Task: estimate the r2SCAN meta-GGA result for Li₂YInS₄ in P2/m.
Answer: electron density of states mass 0.59 m_e, effective density of conduction states at 300 K 1.1e+19 per cm³, distance to the next conduction band 1.56 eV, hole mass 1.0 m_e, hole density of states mass 2.2 m_e and effective density of valence states at 300 K 8.4e+19 per cm³

Q: What does DFT (PBEsol) give for LiB in P6₃/mmc?
A: The formation energy is -0.14 eV per atom.

Q: What does r2SCAN+U give for Ni₅CrO₄(BO₃)₂ in Pmc2₁?
A: The net magnetic moment is 0.22 μB per atom.

Q: What does r2SCAN meta-GGA give for RhHg₂ in P4/mmm?
A: The states at the Fermi level per eV per atom of its element (Rh 4d) is 0.53 and the states at the Fermi level per eV per atom of its element (Hg 5d) is 0.022.